{"formula": "Ca3SnSe4", "sg": "P4/mmm, No. 123", "xc": "r2SCAN+rVV10 and r2SCAN", "mean longitudinal polar phonon [meV]": 18}
{"formula": "La2CoGaO6", "sg": "R-3, No. 148", "xc": "r2SCAN+U", "mean longitudinal polar phonon [meV]": 60}
{"formula": "K2CuVS4", "sg": "Fddd, No. 70", "xc": "r2SCAN+rVV10 and r2SCAN", "mean longitudinal polar phonon [meV]": 23}
{"formula": "BaAg2SiSe4", "sg": "I222, No. 23", "xc": "r2SCAN+rVV10 and r2SCAN", "mean longitudinal polar phonon [meV]": 18}
{"formula": "TaTeO5", "sg": "P1, No. 1", "xc": "r²SCAN", "mean longitudinal polar phonon [meV]": 72}
{"formula": "SrSiP2", "sg": "I-42d, No. 122", "xc": "r²SCAN", "mean longitudinal polar phonon [meV]": 28}
{"formula": "KCuTe", "sg": "P6_3/mmc, No. 194", "xc": "r2SCAN+rVV10 and r2SCAN", "mean longitudinal polar phonon [meV]": 19}
{"formula": "Ba4P2S", "sg": "Fd-3m, No. 227", "xc": "r2SCAN+rVV10 and r2SCAN", "mean longitudinal polar phonon [meV]": 28}